Calculated properties

We ran r2SCAN+rVV10 with HSE06 band edges on In on Cu's site in Cu2InAlTe4 (I-42m) (in the growth that favours it most) (remark: further charges may be stable) and found that its formation energy with Fermi level at valence band top (charge +2) is -0.08 eV.
We ran PET-OMat-S (machine-learned potential) on BaAg2Se2 (I41/amd) and found that its lowest optical phonon at the zone centre (negative if imaginary) is 23.11 cm⁻¹.
When the radium hafnium nitride Ra2Hf6N9 (P-31m) is calculated with r2SCAN meta-GGA, the energy above competing phases is 28 meV/atom.
When the yttrium cobalt aluminum germanide Y2CoAl4Ge2 (I4/mmm) is calculated with r2SCAN meta-GGA, the electron phonon coupling lambda is 0.16, the three lowest branches share of lambda is 19 %, the superconducting temperature is 0.00 K, the superconducting temperature anisotropic is 0.00 K, the Sommerfeld coefficient with phonon enhancement is 4.8 mJ/(K² mol of formula units) and the states of both spins at Fermi level is 0.20 per eV per atom.
Measurements on Al (phase not stated) find a work function of 4.25 eV (in vacuum). When the hcp aluminum(0001) surface is calculated with r2SCAN meta-GGA, the work function is 4.05 eV.
When La4As2PS (P2/m) is calculated with r2SCAN+rVV10, the absorption of a small sphere in water (400 to 700 nm) is 9.9 μm²/μm³ and the absorption of a small sphere in water (700 to 1350 nm) is 8.1 μm²/μm³.
We ran HSE06 hybrid DFT on the potassium tin phosphide K2SnP2 (Ibam) and found that its theoretical least direct gap is 2.31 eV.
When the RbAgZrSeS2(1 3 1) surface (Cmcm) is calculated with r2SCAN+rVV10, the surface energy is 0.49 J/m².
Measurements on Nb (Im-3m) find a work function of 4.37 eV (single crystal, (111) face, recommended from several methods). When the A15 niobium(1 1 1) surface is calculated with r2SCAN meta-GGA, the work function is 3.79 eV.
When PbC10N2H8Br2 (C2/m) is calculated with r2SCAN+rVV10, the electron mass (along b) is 2.2 m_e, the electron mass (at 2° from the normal to the bc plane) is 3.4 m_e and the electron mass (at 2° from c) is 8.1 m_e.
We ran r2SCAN meta-GGA on Fe2IrGe (F-43m) and found that its bulk modulus is 205 GPa.
We ran r2SCAN+rVV10 on Ag2BiGeSe4 (Pmn21) and found that its states at Fermi level with spin-orbit coupling is 0.22 per eV per atom.
We ran r2SCAN with spin–orbit coupling on conduction electrons in TaSeO5 (P1) and found that its highest power factor over relaxation time (300 K) is 7.8 ×10¹⁰ W/(m K² s), its highest power factor over relaxation time (600 K) is 17 ×10¹⁰ W/(m K² s) and its highest power factor over relaxation time (900 K) is 21 ×10¹⁰ W/(m K² s).
When the 119Sn Mössbauer spectrum of La-Cu-Ga-Sn compound LaCu2GaSn (P4/nmm) is calculated with r2SCAN meta-GGA, the isomer shift against CaSnO3 or SnO2 (Sn) is 1.76 mm/s, the quadrupole splitting (Sn) is -0.42 mm/s, the field gradient Vzz (Sn) is 5.02 ×10²¹ V/m² and the field gradient's asymmetry (Sn) is 0.00.
When the point defect H_i in strontium zinc oxide SrZn2O3 (Immm) is calculated with DD-RSH-CAM, the transition level above valence band (+1/-1) is 3.92 eV and the transition level below conduction band (+1/-1) is 0.46 eV.
We ran r2SCAN meta-GGA on Ba3V2N4 (Imma) and found that its energy above hull is 94 meV/atom, its cohesive energy is 4.94 eV/atom and its density is 5.12 g/cm³.
We ran r2SCAN meta-GGA on Ba2SrSn2O7 (I4/mmm) and found that its energy above hull is 15 meV/atom, its cohesive energy is 5.23 eV/atom, its density is 6.52 g/cm³ and its formation energy with spin-orbit coupling is -2.541 eV/atom.
When the point defect S_Al in olivine-type magnesium thioaluminate (4c site (0.41, 0.25, 0.91), most favorable growth conditions for this defect) is calculated with r2SCAN with HSE06 band edges, the formation energy with Fermi level in mid gap is 1.88 eV.
We ran r2SCAN meta-GGA on Tb4RuTe (Pnma) (remark: 4f moments left out) and found that its magnetic moment is 0.00 μB per atom.
We ran HSE06 hybrid DFT on the point defect H_i in titanium tin oxide TiSn3O8 (Immm) (remark: further charges may be stable) and found that its zero phonon line (hole capture at charge 0) is 3.18 eV, its relaxation energy (hole capture at charge 0) is 0.96 eV, its mean phonon energy (hole capture at charge 0) is 78 meV, its lower bound on the Huang Rhys factor (hole capture at charge 0) is 12.3, its classical barrier to nonradiative capture (hole capture at charge 0) is 1.30 eV and its emission peak if radiative (hole capture at charge 0) is 2.23 eV.
When the cesium cobalt plutonium chloride CsCo2PuCl8 (R32) is calculated with r2SCAN+U, the field gradient Vzz (Cs) is 5.57 ×10²¹ V/m², the field gradient's asymmetry (Cs) is 0.00, the quadrupole coupling size (Cs) is 0.462 MHz, the highest NQR line (Cs) is 0.099 MHz, the field gradient Vzz (Co) is 0.82 ×10²¹ V/m² and the field gradient's asymmetry (Co) is 0.00.
We ran r2SCAN+rVV10 on Ba5In4Te4Se7 (Imm2) and found that its theoretical least direct gap with spin-orbit coupling is 1.35 eV.
We ran r2SCAN+rVV10 on C7H13Br3OTe (P-1) and found that its mean Bader basin volume (C) is 9.7 Å³, its mean Bader basin volume (H) is 6.3 Å³, its mean Bader basin volume (O) is 16.0 Å³, its mean Bader basin volume (Te) is 23.8 Å³ and its mean Bader basin volume (Br) is 37.4 Å³.
When the Sr-Pd-Sn compound Sr2Pd2Sn (C2/c) is calculated with r2SCAN meta-GGA, the volume is 25.6 Å³ per atom.